Calculations on SnCu2Zr2 (Cmmm, no. 65) with r²SCAN yield an average volume per atom of 18.0 Å3/atom. With GGA-PBEsol, we obtain for AlCu4Lu5 (P4/mmm, no. 123) an average volume per atom of 19.1 Å3/atom. With r²SCANh, we obtain for LaSbS3 (P21/c, no. 14) an average volume per atom of 25.4 Å3/atom. Calculations on Bi3Sc6SbTe2 (C2, no. 5) with GGA-PBEsol (remark: doubtful: it relaxed to a cell whose proportions differ from the given one's by over 8%) yield an average volume per atom of 25.3 Å3/atom.